Computed values

Ni26Pt5AuSnGe30B (space group No. 6), slab: large by r2SCAN (remark: +0.36 eV on another face) => adsorption energy of H2O relative to that of NH3 at the r²SCAN level 0.78 eV